diamond cubic silicon in Fd-3m, boron–sulfur defect pair (B_{Si}–S_{Si})
functional: HSE06
trap level Et − Ev (0/+1): 0.85 eV
trap depth Ec − Et (0/+1): 0.30 eV

Li5AlO4 (pentalithium aluminate) in Pbca, oxygen self-interstitial (O_{i})
functional: r2SCAN with HSE06 band edges
trap level Et − Ev (0/+1): 0.82 eV
trap depth Ec − Et (0/+1): 5.81 eV
trap level Et − Ev (−1/0): 3.75 eV
trap depth Ec − Et (−1/0): 2.87 eV
trap level Et − Ev (−2/−1): 4.09 eV
trap depth Ec − Et (−2/−1): 2.54 eV

21R-silicon carbide, aluminum on the silicon site (Al_{Si}), position 3a, x/a = 0, y/b = 0, z/c = 0.24
functional: r2SCAN with HSE06 band edges
remark: further charges may be stable
trap level Et − Ev (−1/0): 0.53 eV
trap depth Ec − Et (−1/0): 2.20 eV
expt.: SiC (6H, P63mc): defect level above the valence band = 190 meV (for Al, acceptor, DLTS), defect level above the valence band = 240 meV (for Al, 298 K, acceptor)

DyPdBi in F-43m, Sn on Bi's site
functional: r2SCAN with HSE06 band edges
remark: Its formation energy is below zero at every Fermi level, so either the crystal takes up this defect in bulk, or a competing phase that would limit it isn't listed; 4f levels left out
trap level Et − Ev (−1/0): 0.01 eV
trap depth Ec − Et (−1/0): 0.23 eV

C11H13ClN2O2 in P21, oxygen vacancy (V_{O}), position 2a, x/a = 0.41, y/b = 0.95, z/c = 0.15
functional: r2SCAN+rVV10 with HSE06 band edges
trap level Et − Ev (−1/0): 3.89 eV
trap depth Ec − Et (−1/0): 0.28 eV

Ag2Ta4O11 in R-3c, nitrogen on the oxygen site (N_{O}), Wyckoff position 36f (0.03, 0.28, 0.53)
functional: r2SCAN with HSE06 band edges
trap level Et − Ev (−1/0): 1.48 eV
trap depth Ec − Et (−1/0): 2.65 eV

Dy3CuGeSe7 in P63, Cu on Dy's site
functional: r2SCAN with HSE06 band edges
remark: 4f levels left out
trap level Et − Ev (−2/−1): 1.11 eV
trap depth Ec − Et (−2/−1): 0.92 eV

AgCuAl2Te4 in I-4, nitrogen on the tellurium site (N_{Te})
functional: r2SCAN+rVV10 with HSE06 band edges
trap level Et − Ev (−1/0): 0.08 eV
trap depth Ec − Et (−1/0): 2.04 eV

MgGeTe2 in R-3m, gallium on the germanium site (Ga_{Ge})
functional: HSE06
remark: further charges may be stable
trap level Et − Ev (−1/+1): 0.25 eV
trap depth Ec − Et (−1/+1): 0.38 eV

Hf3O3N2 in Cm, cerium on the hafnium site (Ce_{Hf}), position 2a, x/a = 0.06, y/b = 0, z/c = 0.69
functional: r2SCAN with HSE06 band edges
trap level Et − Ev (−4/−3): 4.48 eV
trap depth Ec − Et (−4/−3): 0.07 eV

HgCd2S3 in Cmc21, Cd vacancy
functional: r2SCAN+rVV10 with HSE06 band edges
trap level Et − Ev (+3/+4): 0.08 eV
trap depth Ec − Et (+3/+4): 1.53 eV
trap level Et − Ev (+2/+3): 0.11 eV
trap depth Ec − Et (+2/+3): 1.50 eV
trap level Et − Ev (0/+2): 0.57 eV
trap depth Ec − Et (0/+2): 1.05 eV

SrSi7N10 in Pc, interstitial hydrogen (H_{i})
functional: DD-RSH-CAM
trap level Et − Ev (−1/+1): 3.89 eV
trap depth Ec − Et (−1/+1): 2.44 eV

Y3CuSiS7 in P63, zirconium on the yttrium site (Zr_{Y})
functional: DD-RSH-CAM
remark: further charges may be stable
trap level Et − Ev (0/+1): 2.20 eV
trap depth Ec − Et (0/+1): 0.92 eV

chalcopyrite AGSe, silver antisite on the gallium site (Ag_{Ga})
functional: r2SCAN+rVV10 with HSE06 band edges
remark: further charges may be stable
trap level Et − Ev (−2/−1): 1.05 eV
trap depth Ec − Et (−2/−1): 0.39 eV

MgB9N in R-3m, phosphorus on the nitrogen site (P_{N})
functional: r2SCAN with HSE06 band edges
trap level Et − Ev (0/+1): 0.11 eV
trap depth Ec − Et (0/+1): 2.26 eV

wurtzite CdSe in P63mc, interstitial Cd
functional: HSE06
remark: further charges may be stable
trap level Et − Ev (+1/+2): 1.44 eV
trap depth Ec − Et (+1/+2): 0.14 eV